Simulation summary

[r²SCAN+rVV10] cubic In3GaSb4 (space group P-43m, cubic): vibrational contribution to the entropy at 50 K = 63.2 J/(mol K), vibrational contribution to the entropy at 100 K = 145.6 J/(mol K), vibrational contribution to the entropy at 200 K = 263.2 J/(mol K), vibrational contribution to the entropy at 298 K = 338.4 J/(mol K), vibrational contribution to the entropy at 600 K = 475.2 J/(mol K), vibrational contribution to the entropy at 1000 K = 576.8 J/(mol K)
[DFT (r2SCAN)] Mn6Rh5Pt (space group Immm): energy above the convex hull = 10 meV/atom, cohesive energy per atom = 4.83 eV per atom, DOS at the Fermi level = 0.52 per eV per atom, bare linear specific-heat coefficient γb = 14.8 mJ/(mol K²), crystallographic density Dx = 10.15 g/cc, ΔHf (incl. SOC) = -0.470 eV per atom
[DFT (r2SCAN)] monoclinic La2Mg3Cu2Al (space group Cm, monoclinic): energy above the convex hull = 28 meV/atom, cohesive energy per atom = 3.27 eV per atom, DOS at the Fermi level = 0.64 per eV per atom, bare linear specific-heat coefficient γb = 12.08 mJ/(mol K²), crystallographic density Dx = 4.68 g/cc
[PBEsol+DMFT] Mo4SiC2P (space group P-6m2): γel = 13.576 mJ/(mol K²)